DFT results

Calculations on PdPtCuAg in R3m, #160 with DFT-r2SCAN yield a (Vxx − Vyy)/Vzz at the Pd site of 0.00, a zz component of the Cu electric-field-gradient tensor in its principal axis system of -2.48 ×10²¹ V/m² and a (Vxx − Vyy)/Vzz at the Cu site of 0.00.
With DFT-r2SCAN, we obtain for BaAu₂Sn₄ in P4₂/mnm, #136 a (Vxx − Vyy)/Vzz at the Ba site of 0.96, an abs(CQ) for Ba of 6.11 MHz, a frequency of the uppermost Ba NQR line of 3.49 MHz, a zz component of the Sn electric-field-gradient tensor in its principal axis system of -9.68 ×10²¹ V/m² and a (Vxx − Vyy)/Vzz at the Sn site of 0.35.
Calculations on Ba₄SrCa₅ in P4/mmm, #123 with DFT-r2SCAN yield a (Vxx − Vyy)/Vzz at the Sr site of 0.00.
With DFT-r2SCAN, we obtain for LaScAu in P4/nmm, #129 a (Vxx − Vyy)/Vzz at the La site of 0.00, a zz component of the Sc electric-field-gradient tensor in its principal axis system of 1.50 ×10²¹ V/m² and a (Vxx − Vyy)/Vzz at the Sc site of 0.00.
Calculations on LaSc2Ag2 in P4/mbm with DFT-r2SCAN yield a (Vxx − Vyy)/Vzz at the Sc site of 0.98, an abs(CQ) for Sc of 13.9 MHz, a frequency of the uppermost Sc NQR line of 2.68 MHz, a zz component of the Ag electric-field-gradient tensor in its principal axis system of -8.65 ×10²¹ V/m² and a (Vxx − Vyy)/Vzz at the Ag site of 0.03.
Calculations on LaScS₂ in R3̄m, #166 with DFT-r2SCAN yield a (Vxx − Vyy)/Vzz at the S site of 0.00, an abs(CQ) for S of 0.424 MHz and a frequency of the uppermost S NQR line of 0.212 MHz.
With DFT-r2SCAN, we obtain for U2IrC2 in I4/mmm a (Vxx − Vyy)/Vzz at the C site of 0.00.
With DFT-r2SCAN, we obtain for luzonite Ga₃AlAs₄ a (Vxx − Vyy)/Vzz at the As site of 0.00, an abs(CQ) for As of 37.1 MHz and a frequency of the uppermost As NQR line of 18.6 MHz.
Calculations on NiAlIrO6 in P-31c with r2SCAN+U yield a (Vxx − Vyy)/Vzz at the Ni site of 0.00 and a (Vxx − Vyy)/Vzz at the Al site of 0.00.
With DFT-r2SCAN, we obtain for 99Ru Mössbauer spectroscopy of MnRuPtAl in F4̄3m, #216 a (Vxx − Vyy)/Vzz at the Ru site of 0.00.
Calculations on Hf₂CoIr in P4/mmm, #123 with DFT-r2SCAN yield a (Vxx − Vyy)/Vzz at the Hf site of 0.00, a zz component of the Co electric-field-gradient tensor in its principal axis system of 1.53 ×10²¹ V/m² and a (Vxx − Vyy)/Vzz at the Co site of 0.00.
With DFT-r2SCAN, we obtain for MnAu₃Zn in P2₁/m, #11 a (Vxx − Vyy)/Vzz at the Mn site of 0.98, an abs(CQ) for Mn of 3.36 MHz, a frequency of the uppermost Mn NQR line of 0.890 MHz, a zz component of the Zn electric-field-gradient tensor in its principal axis system of 0.75 ×10²¹ V/m² and a (Vxx − Vyy)/Vzz at the Zn site of 0.04.
With DFT-r2SCAN, we obtain for Sn₂AsP in R3̄m, #166 a (Vxx − Vyy)/Vzz at the P site of 0.00.
With DFT-r2SCAN, we obtain for Hf₂VPt in P4/mmm, #123 a (Vxx − Vyy)/Vzz at the Hf site of 0.00, a zz component of the V electric-field-gradient tensor in its principal axis system of 3.37 ×10²¹ V/m² and a (Vxx − Vyy)/Vzz at the V site of 0.00.
Calculations on PdPtCu₂ in P4/mmm, #123 with DFT-r2SCAN yield a (Vxx − Vyy)/Vzz at the Pd site of 0.00 and a zz component of the Cu electric-field-gradient tensor in its principal axis system of -0.45 ×10²¹ V/m².
Calculations on Hf3Ni2IrGa3 in P-62m with DFT-r2SCAN yield a (Vxx − Vyy)/Vzz at the Hf site of 0.83, an abs(CQ) for Hf of 295 MHz, a frequency of the uppermost Hf NQR line of 58.5 MHz, a zz component of the Ni electric-field-gradient tensor in its principal axis system of 5.89 ×10²¹ V/m² and a (Vxx − Vyy)/Vzz at the Ni site of 0.00.